r²SCAN gives monoclinic germania (GeO$_2$) (space group C2, #5) a formation enthalpy of -1.69 eV/atom. Measurements on GeO2 (hexagonal, P3121) find a formation enthalpy of -552.3 kJ/mol (298 K).